compound, space group, case, theory, largest unscreened (instantaneous) d-shell local moment [Bohr magnetons]
Zr5FeSb3, "P6_3/mcm, No. 193", "Pb-for-Sb substitution, site fraction 1/12", PBEsol+DMFT, 1.962